1. Li2CeN2 (10-12) surface (P-3m1, trigonal): DFT (r2SCAN) surface energy 0.93 J/m²
2. ordered In0.5Al0.5As0.5Sb0.5 (110) surface (Pmn21, orthorhombic), 3.7 Å thick film: DFT (r2SCAN) surface energy 0.45 J/m²
3. CaZn(CO3)2 (R-3), interstitial H: hybrid DFT (HSE06) transition level above valence band (+1/-1) 3.29 eV, transition level below conduction band (+1/-1) 2.89 eV
4. ordered CaTe0.75S0.25 (P2/c, monoclinic): r2SCAN+rVV10 elastic constant (C44) 36.7 GPa, elastic constant (C55) 37.3 GPa, elastic constant (C66) 30.4 GPa, elastic constant (C15) -9.7 GPa, elastic constant (C25) 9.2 GPa, elastic constant (C35) 0.1 GPa
5. NiMn2Se3 (P21/m): r2SCAN+rVV10 states at the Fermi level 0.37 per eV per atom
6. MgRu2O8 (P1, triclinic): r2SCAN+rVV10 mean on site force constant (Mg) 152 N/m, mean on site force constant (Ru) 940 N/m, mean on site force constant (O) 254 N/m
7. LaVSi3 (P63/mmc, hexagonal): DFT (r2SCAN) (remark: The state that began with all its spins parallel has lost its moments, and lies 71 meV per spin above this order in r2SCAN, which is far less than parallel spins do in the model. So its spins don't follow the model, and none of these values can be relied on) mean spins with what they induce (V) 1.26 μB
8. GeSb2Se4 (R-3m, rhombohedral): r2SCAN+rVV10 bulk over shear modulus 1.54, longitudinal sound speed 3.58 km/s, transverse sound speed 2.11 km/s, mean sound speed 2.34 km/s, Debye temperature 236 K, minimum lattice thermal conductivity 0.50 W/(m K)
9. PbB4O7 (lead tetraborate) (Pmn21, orthorhombic), n-type conduction: HSE06 with spin–orbit coupling Seebeck coefficient at 300 K (doping 1e+18 per cm³) -470 μV/K, Seebeck coefficient at 300 K (doping 1e+19 per cm³) -275 μV/K, Seebeck coefficient at 300 K (doping 1e+20 per cm³) -111 μV/K
10. HfTiS4 (C2/c): r2SCAN+rVV10 (remark: doubtful) mean electron mass 0.67 electron masses
11. TiCu6Zn5 (Cmmm, orthorhombic): DFT (r2SCAN) energy of formation -0.10 eV per atom
12. 3R-silver indium oxide (01-12) surface: DFT (r2SCAN) surface energy 0.78 J/m²
13. LaCuSiTe4 (P-1, triclinic), ISPIN = 1: r2SCAN+rVV10 energy of formation -0.65 eV per atom
14. Na3Mn2ScSe6 (C2/m, monoclinic): DFT (r2SCAN) field gradient Vzz (Mn) 0.10 ×10²¹ V/m², field gradient's asymmetry (Mn) 0.72, quadrupole coupling size (Mn) 0.836 MHz, highest NQR line (Mn) 0.232 MHz, field gradient Vzz (Sc) 0.33 ×10²¹ V/m², field gradient's asymmetry (Sc) 0.21
15. SrLa2TiN4 (Cmcm, orthorhombic): DFT (r2SCAN) energy above hull 99 meV/atom, cohesive energy 5.66 eV/atom, density 5.50 g/cm³
16. TbPdZn (P-62m, hexagonal): DFT (r2SCAN) width of hyperbolic range 0.00 eV, mean interband ε2 from 800 to 2500 nm 45
17. Ag2ZnSnS4 (AZTS) (I-42m, tetragonal): DFT (r2SCAN) volume 22.9 Å³ per atom
18. Pr5NiPb3 (P63/mcm): DFT (r2SCAN) electrons per atom (filled shells, Pr 5d) 2.1, band centre from the Fermi level (filled shells, Pr 5d) -1.68 eV, electrons per atom (filled shells, Ni 3d) 8.9, band centre from the Fermi level (filled shells, Ni 3d) -1.85 eV, electrons per atom (filled shells, Pb 6s) 1.5, band centre from the Fermi level (filled shells, Pb 6s) -8.46 eV
19. ordered In0.875Al0.125As (F-43m, cubic), Ag incorporated on the Al sublattice (Ag_Al): the study of a defect (r2SCAN+rVV10, against HSE06's band edges) defect's formation energy in mid-gap, under the growth that favours it 1.56 eV, defect's formation energy in mid-gap on its cheapest site, under the growth that favours it 1.56 eV
20. SrGeO3 (strontium metagermanate) (P-1, triclinic), N incorporated on the O sublattice (N_O), crystallographic site 2i, (x, y, z) = (0.31, 0.63, 0.67): r2SCAN with HSE06 band edges zero phonon line (electron capture at charge 0) 2.89 eV, relaxation energy (electron capture at charge 0) 1.15 eV, mean phonon energy (electron capture at charge 0) 60 meV, lower bound on the Huang Rhys factor (electron capture at charge 0) 19.2, classical barrier to nonradiative capture (electron capture at charge 0) 0.66 eV, emission peak if radiative (electron capture at charge 0) 1.74 eV
21. amorphous Ga–Zn–O (38.4 at.% Ga, 2 at.% Zn and 59.6 at.% O): r2SCAN+rVV10 (remark: a learned potential made the glass; this method failed its lab check; its conductivities tend to be low) Allen-Feldman thermal conductivity at 300 K 0.921 W/(m K), thermal diffusivity at 300 K 0.352 mm²/s
22. C24H12Cl4N4O2S8 (P-1, triclinic), 0.5 GPa: r2SCAN+D3(BJ) (remark: without LO-TO splitting) top optical phonon 3283 cm⁻¹
23. BaMgY2O5 (Immm, orthorhombic): HSE12 calculated band gap 4.95 eV
24. Ca2NiCoO6 (I4/m): r2SCAN+U permittivity at 633 nm (ε1) 1.3, permittivity at 633 nm (ε2) 11
25. Y2C3N6 (C2/m), +2.4% biaxial strain in the (001) plane, other dimensions held: DFT-PBEsol energy relative to the unstrained cell 8.087 meV/atom, mean in-plane stress, positive in tension 4.356 GPa
26. LaBS3 (Pna21, orthorhombic), valence-band holes: r2SCAN with spin–orbit coupling Seebeck coefficient at 900 K (doping 1e+18 per cm³) 819 μV/K, Seebeck coefficient at 900 K (doping 1e+19 per cm³) 621 μV/K, Seebeck coefficient at 900 K (doping 1e+20 per cm³) 422 μV/K, Seebeck coefficient at 900 K (doping 1e+21 per cm³) 223 μV/K
27. Ba3AsN (C2/m): r2SCAN+rVV10 electrons per atom (filled shells, Ba 5p) 5.9, band centre from the valence band top (filled shells, Ba 5p) -13.12 eV, electrons per atom (filled shells, As 4s) 1.8, band centre from the valence band top (filled shells, As 4s) -8.99 eV, electrons per atom (filled shells, As 4p) 4.8, band centre from the valence band top (filled shells, As 4p) -1.01 eV
28. In3AlGa2As3Sb3 (P31m, trigonal): GAM volume 31.2 Å³ per atom
29. YBiGeO5 (Pbca): DFT (r2SCAN) field gradient Vzz (Ge) -3.50 ×10²¹ V/m², field gradient's asymmetry (Ge) 0.87, quadrupole coupling size (Ge) 16.6 MHz, highest NQR line (Ge) 2.58 MHz
30. BeO (P42/mnm), Co on Be's site, in the growth that favours it most: r2SCAN with HSE06 band edges formation energy with Fermi level at valence band top (charge +3) -0.51 eV, formation energy with Fermi level at valence band top (charge +2) -1.23 eV, formation energy with Fermi level at valence band top (charge +1) -0.84 eV, formation energy with Fermi level at valence band top (charge 0) 1.55 eV, formation energy with Fermi level at valence band top (charge -1) 7.80 eV, formation energy with Fermi level at valence band top (charge -2) 15.88 eV
31. Fm-3m LaSe(100) on P-421m BaSe3(100): r2SCAN+rVV10 shortest distance across 2.81 Å, interface dipole -2.93 eV
32. Mn3Ir4Al (Pmmm, orthorhombic): DFT (r2SCAN) states at Fermi level with spin-orbit coupling 0.47 per eV per atom, cohesive energy with spin-orbit coupling 5.42 eV/atom